Calculated properties

hexagonal WC / BLYP / unit cell volume (Z = 1): 21.90 Å³
AcAlF₆ (R3̄m) / r2SCAN+rVV10 / volume of the unit cell (hexagonal axes, 24 atoms): 289.9 Å³
SnReS₂Se₂ (P3m1) / PBE+D3(BJ) / volume of the unit cell (6 atoms): 125.3 Å³
MgZnO2 (Pmmn) / DFT-PBEsol / volume of the unit cell: 76.38 Å³ / number of atoms in the cell: 8 / volume per atom: 9.548 Å³
CaAl2P2 (R-3m) / SevenNet-0 (machine-learned potential) / cell volume V (hexagonal axes): 324.2 Å³ / number of atoms in the cell: 15
Ga₃AlN₂P₂ (P3m1) / DFT-PBEsol / volume of the unit cell: 123.8 Å³ / number of atoms in the cell: 8 / volume per atom: 15.47 Å³
RuMo₃N₄ (P6̄m2) / DFT-PBEsol / unit cell volume: 79.00 Å³ / number of formula units Z: 1 / volume per atom: 9.875 Å³
LiCaCl₃ (R3c) / DFT (r2SCAN) / conventional cell volume (hexagonal axes, Z = 6): 700.8 Å³ / volume per atom: 23.36 Å³
TaVSn2 (Imm2) / HSEsol / unit-cell volume: 500.3 Å³ / number of formula units Z: 6
La₃Al (Pm3̄m) / DFT-PBEsol / cell volume (4 atoms): 116.8 Å³ / volume per atom: 29.20 Å³
Ni2AgAl4 (R3m) / DFT (r2SCAN) / unit cell volume (hexagonal axes): 296.4 Å³ / number of atoms in the cell: 21
Ti₂SiWC₄ (P3m1) / DFT (r2SCAN) / volume of the unit cell (Z = 1): 98.54 Å³
NbSi3C2Ge2 (Amm2) / GFN1-xTB (tight binding) (remark: doubtful: it relaxed to a cell whose proportions differ from the given one's by over 8%) / cell volume V (16 atoms): 260.9 Å³
V₃Mo₃Sn₂ (R32) / HSEsol / unit cell volume (hexagonal axes): 362.4 Å³ / number of atoms in the cell: 24
AgMgO2 (P42/mmc) / DFT (r2SCAN) / conventional cell volume: 106.2 Å³ / number of formula units Z: 2 / volume per atom: 13.27 Å³
CsCl-type LaAs / MS0 / unit cell volume (2 atoms): 51.78 Å³
NbOF₂ (P4/mmm) / DFT-PBEsol / volume of the conventional unit cell (4 atoms): 63.30 Å³ / volume per atom: 15.82 Å³
MoW₂Co (Ama2) / DFT-PBEsol / volume of the unit cell: 229.1 Å³ / number of atoms in the cell: 16
AgAlSiTe₃Se (P1) / PET-OMAD-S (machine-learned potential) / volume of the conventional unit cell: 197.3 Å³ / number of formula units Z: 1
TiAl3-type Pd3In (I4/mmm) / DFT (r2SCAN) / volume of the unit cell: 127.9 Å³ / number of formula units Z: 2
Sc₃PtSi₃ (Pnma) / DFT (r2SCAN) / unit cell volume (Z = 4): 481.6 Å³
LuNiZn₄ (P6̄m2) / OFR2 / volume of the conventional unit cell (Z = 1): 90.54 Å³
Ga₄Al₃NSb₆ (R3m) / DFT (r2SCAN) / unit-cell volume (hexagonal axes): 1109 Å³ / number of formula units Z: 3 / volume per atom: 26.40 Å³
Al₆ZrSn (Amm2) / DFT-PBEsol / volume of the conventional unit cell: 287.4 Å³ / number of atoms in the cell: 16